Q: What does HSE06 + SOC give for Th2AlH4 [#140]?
A: The undoped conductivity over relaxation time (300 K) is 260 ×10¹⁸ per Ω m s, the undoped conductivity over relaxation time (600 K) is 260 ×10¹⁸ per Ω m s and the undoped conductivity over relaxation time (900 K) is 260 ×10¹⁸ per Ω m s.

Task: estimate the r2SCAN + SOC result for TiGeO4 [#14].
Answer: undoped conductivity over relaxation time (900 K) 3.3e-05 ×10¹⁸ per Ω m s

Q: What does r2SCAN + SOC give for K3MnCrO8 [R3m] (remark: The undoped crystal's own electrons and holes change the coefficient by 10 μV/K or more up to 10¹⁹ per cm³ at 900 K, and the second set's often at heavier doping and lower temperature too. Those values hang on the gap, and on giving electrons and holes the same relaxation time. r2SCAN usually makes a gap too narrow. HSE06 gives these bands a gap of 2.05 eV)?
A: The undoped conductivity over relaxation time (600 K) is 0.00041 ×10¹⁸ per Ω m s and the undoped conductivity over relaxation time (900 K) is 0.014 ×10¹⁸ per Ω m s.

Task: estimate the HSE06 + SOC result for Ba3CaGe2 [Ibam].
Answer: undoped conductivity over relaxation time (a, 300 K) 0.0022 ×10¹⁸ per Ω m s, undoped conductivity over relaxation time (a, 600 K) 0.17 ×10¹⁸ per Ω m s, undoped conductivity over relaxation time (a, 900 K) 0.92 ×10¹⁸ per Ω m s, undoped conductivity over relaxation time (b, 300 K) 0.00050 ×10¹⁸ per Ω m s, undoped conductivity over relaxation time (b, 600 K) 0.037 ×10¹⁸ per Ω m s and undoped conductivity over relaxation time (b, 900 K) 0.21 ×10¹⁸ per Ω m s

Task: estimate the HSE06 + SOC result for BaMg4Ge3 [#123].
Answer: undoped conductivity over relaxation time (a, 300 K) 17 ×10¹⁸ per Ω m s, undoped conductivity over relaxation time (a, 600 K) 22 ×10¹⁸ per Ω m s, undoped conductivity over relaxation time (a, 900 K) 29 ×10¹⁸ per Ω m s, undoped conductivity over relaxation time (c, 600 K) 18 ×10¹⁸ per Ω m s and undoped conductivity over relaxation time (c, 900 K) 22 ×10¹⁸ per Ω m s

Task: estimate the HSE06 + SOC result for thallium gallium diselenide (TlGaSe2) [#140].
Answer: undoped conductivity over relaxation time (a, 600 K) 0.0040 ×10¹⁸ per Ω m s, undoped conductivity over relaxation time (a, 900 K) 0.070 ×10¹⁸ per Ω m s, undoped conductivity over relaxation time (c, 600 K) 0.0040 ×10¹⁸ per Ω m s and undoped conductivity over relaxation time (c, 900 K) 0.079 ×10¹⁸ per Ω m s

Q: What does HSE06 + SOC give for SrSn2As2 [#166]?
A: The undoped conductivity over relaxation time (300 K) is 0.61 ×10¹⁸ per Ω m s, the undoped conductivity over relaxation time (600 K) is 3.3 ×10¹⁸ per Ω m s and the undoped conductivity over relaxation time (900 K) is 7.6 ×10¹⁸ per Ω m s.

Q: What does r2SCAN + SOC give for HfCuSiAs [#129] (remark: The undoped crystal's own electrons and holes change the coefficient by 10 μV/K or more up to 10²¹ per cm³ at 300 K, up to 10²¹ at 600 K and up to 10²¹ at 900 K, and the second set's often at heavier doping and lower temperature too. Those values, of which some even have their sign reversed, hang on the overlap, and on giving electrons and holes the same relaxation time. r2SCAN can close a real gap)?
A: The undoped conductivity over relaxation time (300 K) is 240 ×10¹⁸ per Ω m s, the undoped conductivity over relaxation time (600 K) is 240 ×10¹⁸ per Ω m s and the undoped conductivity over relaxation time (900 K) is 240 ×10¹⁸ per Ω m s.

Q: What does HSE06 + SOC give for IrPTe [#198]?
A: The undoped conductivity over relaxation time (900 K) is 0.0011 ×10¹⁸ per Ω m s.